Computed values

Crystal, Space group, System, Theory, Remark, Surface EA [eV]
Sr3NiPtO6, "R-3c, #167", "(11-20) face, 2 Sr termination above 2 O, from the bulk band edges", r2SCAN+U, -, 0.25
Bi4In2S9, "P-3c1, #165", "(01-12) face, S termination above 2 S, from the bulk band edges", HSE06, -, 4.28
trigonal GST-427, -, "(0001) face, Te termination above Sb, from the bulk band edges", HSE06, -, 3.95
MgSiP2 (magnesium silicon phosphide), "Pna21, #33", "(100) face, P termination above Mg, from the bulk band edges", HSE06, -, 3.45
La2(SO4)3, C2/c, "(20-1) surface, ending in half a plane of O over O, La, O, O, S, O, SO2, O, S, O, O, La, O, 2 O and O, from the bulk band edges", r²SCAN, -, 2.94
In2AlAs3, "C2221, #20", "(110) face, 5.6 Å thick layer", WC, "doubtful: the cells may differ in a second way, such as a distortion that only some of them made, so their differences needn't come from the stated change", 3.76
Na2CuF4, "P21/c, #14", "(010) face, 4.6 Å thick layer", PBEsol, -, 4.37
SrSi(AsO4)2, "C2/m, #12", "(11-2) face, O termination above O, from the bulk band edges", r²SCAN, -, 3.89